Compound; Symmetry; Functional; Mean linear thermal expansion at 300 K [ppm/K]; Mean linear thermal expansion from 300 to 1000 K [ppm/K]; Fully quasi harmonic thermal expansion at 300 K [ppm/K]; Mean Gruneisen parameter at 300 K; Thermal pressure at 300 K [MPa/K]; Zero point swelling [% of volume]
delafossite CuGaO₂; R3̄m, #166; r²SCAN; 6.9; 8.4; 7.0; 1.14; 3.3; 0.75